First-principles data

With r2SCAN, for the best-conducting or the mean polarisation, we obtain for BaSbO3 in Pm-3m a photon energy at which the interband ε$_2$ reaches 1 for the best-conducting or the mean polarization of 3.93 eV and a lowest plasmon resonance energy (max-conductivity or avg. polarization) of 1.96 eV. Calculations on TaN in P-62m with r2SCAN, for the best-conducting or the mean polarisation yield a photon energy at which the interband ε$_2$ reaches 1 for the best-conducting or the mean polarization of 1.02 eV and a lowest plasmon resonance energy (max-conductivity or avg. polarization) of 0.66 eV. Calculations on orthorhombic TlCsI3 in Cmcm, orthorhombic with r2SCAN+rVV10, for the best-conducting or the mean polarisation yield a photon energy at which the interband ε$_2$ reaches 1 for the best-conducting or the mean polarization of 0.93 eV and a lowest plasmon resonance energy (max-conductivity or avg. polarization) of 0.91 eV. Calculations on ScAuSi in P-6m2 with r2SCAN+rVV10, for the best-conducting or the mean polarisation yield a photon energy at which the interband ε$_2$ reaches 1 for the best-conducting or the mean polarization of 0.53 eV and a lowest plasmon resonance energy (max-conductivity or avg. polarization) of 14.55 eV. Calculations on the cesium scandium bromide CsScBr$_3$ in P6$_3$/mmc with r2SCAN+rVV10, for the best-conducting or the mean polarisation yield a photon energy at which the interband ε$_2$ reaches 1 for the best-conducting or the mean polarization of 0.33 eV and a lowest plasmon resonance energy (max-conductivity or avg. polarization) of 1.71 eV. Calculations on Hg$_3$TaOF$_5$ in Cm with r2SCAN, for the best-conducting or the mean polarisation yield a photon energy at which the interband ε$_2$ reaches 1 for the best-conducting or the mean polarization of 0.96 eV and a lowest plasmon resonance energy (max-conductivity or avg. polarization) of 0.95 eV. With r2SCAN+D4, for the best-conducting or the mean polarisation, we obtain for the cadmium zirconium chloride Cd$_2$ZrCl$_5$ in I4/m a photon energy at which the interband ε$_2$ reaches 1 for the best-conducting or the mean polarization of 3.85 eV and a lowest plasmon resonance energy (max-conductivity or avg. polarization) of 1.92 eV. Calculations on TaMoSe$_2$S$_2$ in P$\bar{6}$m2 with r2SCAN, for the best-conducting or the mean polarisation yield a photon energy at which the interband ε$_2$ reaches 1 for the best-conducting or the mean polarization of 0.41 eV and a lowest plasmon resonance energy (max-conductivity or avg. polarization) of 0.69 eV.